Within PBEsol, ScTiOs2 (Fm-3m) is found to have a unit cell volume of 241.8 Å³ and a number of formula units Z of 4.